First-principles data

formula, symmetry, case, method, cleavage energy Ecl [J/m2]
monoclinic ZrSe₃, P2₁/m, "two-dimensional (2D) nanosheet, 1 layer thick", r2SCAN+D3(BJ), 0.36
trigonal MnPd₂O₆, P-31m, "two-dimensional (2D) nanosheet, 1 layer thick", rVV10, 0.44